First-principles data

When hexagonal SrAuBi (P-6m2) is calculated with PBEsol, the unit cell volume (3 atoms) is 89.05 Å³.
When orthorhombic La2SiP2O2 (Ibam) is calculated with r²SCAN, the unit cell volume (Z = 4) is 544.6 Å³.
We ran r²SCAN on hexagonal ScIn3N4 (P63mc) and found that its unit cell volume is 244.5 Å³ and its number of atoms in the cell is 16.
We ran GFN1-xTB (tight binding) on wurtzite aluminium phosphide (P63mc) and found that its unit cell volume is 86.01 Å³ and its number of formula units Z is 2.
We ran PBE+U on orthorhombic EuAuHg2In3 (Pmmn) and found that its unit cell volume is 364.1 Å³ and its number of atoms in the cell is 14.
When Pt2CuAl (P4/mmm) is calculated with HSE06, the unit cell volume is 55.08 Å³, the number of atoms in the cell is 4 and the volume per atom is 13.77 Å³.
When hexagonal TaNbCN (P63mc) is calculated with PET-OMat-S (machine-learned potential), the unit cell volume is 90.89 Å³ and the number of atoms in the cell is 8.
We ran r²SCAN on ZrSiO4 (Pmn21) and found that its unit cell volume (Z = 2) is 131.0 Å³ and its volume per atom is 10.92 Å³.
When rhombohedral Co3PdGeSi3 (R3) is calculated with SevenNet-l3i5 (machine-learned potential), the unit cell volume (hexagonal axes) is 291.0 Å³ and the number of atoms in the cell is 24.
When Cr2VO6 (Cmcm) is calculated with r2SCAN+U, the unit cell volume (Z = 8) is 820.1 Å³.
When orthorhombic FeIrO4 (Cmmm) is calculated with r²SCAN, the unit cell volume is 125.9 Å³ and the number of atoms in the cell is 12.
We ran optB86b-vdW on hexagonal tantalum mononitride (P63/mmc) and found that its unit cell volume is 42.57 Å³ and its number of formula units Z is 2.
When orthorhombic CaZn2AlSn (F222) is calculated with LDA, the unit cell volume is 393.2 Å³ and the number of atoms in the cell is 20.
We ran PBEsol on trigonal SrOsFeS6 (P-31m) and found that its unit cell volume (18 atoms) is 340.0 Å³ and its volume per atom is 18.89 Å³.
We ran PBE on Pt3Cu5 (P2/m) and found that its unit cell volume is 107.3 Å³ and its number of formula units Z is 1.
We ran PBEsol on orthorhombic Ti2HfVGe4Si4 (C222) and found that its unit cell volume (24 atoms) is 354.6 Å³ and its volume per atom is 14.77 Å³.